First-principles data

* HZO (Pc), fluorine on the oxygen site paired with gallium on the hafnium site, an ordered alloy: r2SCAN (remark: the host may rearrange around F_O–Ga_Hf(-2)) metastable (-/2-) thermodynamic transition level above the valence band edge 3.99 eV
* zinc-blende gallium(III) phosphide (F-43m), oxygen on the phosphorus site paired with tellurium on the phosphorus site: r2SCAN metastable (2+/+) thermodynamic transition level above the valence band edge 0.79 eV
* IGZO (P2/m), zinc antisite on the gallium site paired with an indium vacancy defect, an ordered alloy: r2SCAN (remark: the host may rearrange around Zn_Ga–v_In(-1); Zn_Ga–v_In can rearrange into a lower defect) metastable (-/2-) thermodynamic transition level above the valence band edge 0.52 eV
* beta-gallium(III) oxide (C2/m), fluorine on the oxygen site paired with interstitial oxygen: r2SCAN (remark: F_O–O_i(0) has rearranged away from the named sites; F_O–O_i(-1) has rearranged away from the named sites) metastable (0/-) thermodynamic transition level above the valence band edge 0.68 eV
* m-zirconium dioxide, calcium on the zirconium site paired with germanium on the zirconium site: HSE06 metastable (-/2-) thermodynamic transition level above the valence band edge 1.30 eV, metastable (-/2-) thermodynamic transition level below the conduction band edge 3.91 eV, metastable (2-/3-) thermodynamic transition level above the valence band edge 4.39 eV, metastable (2-/3-) thermodynamic transition level below the conduction band edge 0.82 eV, metastable (3-/4-) thermodynamic transition level above the valence band edge 3.90 eV, metastable (3-/4-) thermodynamic transition level below the conduction band edge 1.31 eV
* zinc-blende ZnTe, nitrogen on the tellurium site paired with nitrogen on the tellurium site: HSE06 (remark: the host may rearrange around N_Te–N_Te(+2)) metastable (2+/+) thermodynamic transition level above the valence band edge 1.45 eV, metastable (2+/+) thermodynamic transition level below the conduction band edge 0.79 eV
* bixbyite indium(III) oxide, carbon on the oxygen site paired with hydrogen at an interstitial site: HSE06 (remark: the host may rearrange around C_O–H_i(+5); C_O–H_i(+5) may not be converged) metastable (6+/5+) thermodynamic transition level above the valence band edge 1.14 eV, metastable (6+/5+) thermodynamic transition level below the conduction band edge 1.46 eV, metastable (5+/4+) thermodynamic transition level above the valence band edge 2.00 eV, metastable (5+/4+) thermodynamic transition level below the conduction band edge 0.61 eV
* zinc-blende cadmium telluride, phosphorus on the tellurium site paired with a tellurium vacancy defect: r2SCAN (remark: the host may rearrange around P_Te–v_Te(-1)) metastable (0/-) thermodynamic transition level above the valence band edge 0.50 eV
* hexagonal gallium(III) nitride, phosphorus on the nitrogen site paired with hydrogen at an interstitial site: r2SCAN metastable (0/-) thermodynamic transition level above the valence band edge 1.55 eV
* hexagonal lanthana (P-3m1), silicon on the lanthanum site paired with zirconium on the lanthanum site: r2SCAN (remark: the host may rearrange around Si_La–Zr_La(-2)) metastable (-/2-) thermodynamic transition level above the valence band edge 4.08 eV
* rutile stannic oxide, tin vacancy defect paired with hydrogen at an interstitial site: HSE06 (remark: v_Sn–H_i can rearrange into a lower defect) metastable (-/2-) thermodynamic transition level above the valence band edge 1.71 eV, metastable (-/2-) thermodynamic transition level below the conduction band edge 1.13 eV
* zinc-blende ZnS, zinc vacancy defect: r2SCAN metastable (0/-) thermodynamic transition level above the valence band edge 0.26 eV, metastable (-/2-) thermodynamic transition level above the valence band edge 0.61 eV